| compound | space group | theory | result |
|---|---|---|---|
| Fe4Ga11Ge | P2/m | r2SCAN meta-GGA | unit cell volume (16 atoms) 249.4 Å³ |
| GaAlCO | P6_3mc | MACE-MPA-0 (machine-learned potential) | unit cell volume 90.40 Å³; number of formula units Z 2 |
| Ca2CO4 | Pnma | r2SCAN meta-GGA | volume of the unit cell 292.3 Å³; number of atoms in the cell 28 |
| Ba6ZnAu | I4/mmm | r2SCAN+rVV10 | cell volume V 744.2 Å³; number of atoms in the cell 16 |
| La2Lu2Te2SeS | P2/m | PET-OMAD-S (machine-learned potential) | conventional cell volume 213.5 Å³; number of formula units Z 1 |
| CdZnSSe | Pmn2_1 | DFT (PBEsol) | unit cell volume 187.6 Å³; number of formula units Z 2; volume per atom 23.45 Å³ |
| NbW2Cu2Al4 | C2/m | r2SCAN meta-GGA | unit cell volume (18 atoms) 262.7 Å³ |
| KBiO2 | R-3m | r2SCAN meta-GGA | unit cell volume (hexagonal axes, 12 atoms) 209.0 Å³; volume per atom 17.42 Å³ |
| NaAgF2 | P6_3/mmc | optB88-vdW | cell volume V (Z = 2) 110.3 Å³ |
| GaAl4Sb5 | R3m | GAM | cell volume V (hexagonal axes, 30 atoms) 929.7 Å³ |
| B1 yttrium mononitride | - | PET-OMat-S (machine-learned potential) | volume of the conventional unit cell (Z = 4) 117.9 Å³ |
| copper | - | EAM (force field) | cell volume V (4 atoms) 47.24 Å³ |